Simulation summary

Q: What does r2SCANh give for the lanthanum scandium aluminum nitride LaSc7Al24N32 in Cmm2, No. 35?
A: The total spin moment is 0.00 μB per formula unit.